Computed values

According to r²SCAN, BiIn2IrO8 [Cmmm, orthorhombic] has a cell volume of 304.1 Å³, a number of formula units Z of 2 and a volume per atom of 12.67 Å³. At the r2SCAN+SOC level, TlAsS2 [R3m, rhombohedral] shows a cell volume (hexagonal axes, 12 atoms) of 279.6 Å³. According to SevenNet-0 (machine-learned potential), HfV3O8 [Immm, orthorhombic] has a unit cell volume of 264.1 Å³ and a number of formula units Z of 2. At the r²SCAN level, CaFeOSe [P21] shows a volume of the unit cell (Z = 2) of 150.5 Å³. At the PBEsol level, ordered Ga0.75Al0.25Sb [P3m1, trigonal] shows a conventional cell volume of 230.0 Å³ and a number of atoms in the cell of 8. At the PBEsol level, CsRbKAt3 [C2/m, monoclinic] shows a volume of the unit cell (24 atoms) of 1257 Å³ and a volume per atom of 52.36 Å³. At the r²SCAN level, Mo5P4S [Amm2] shows a unit cell volume (Z = 2) of 288.8 Å³. According to r²SCAN, La3Pd4Ag2 [C2/m, monoclinic] has a volume of the conventional unit cell of 413.3 Å³ and a number of atoms in the cell of 18.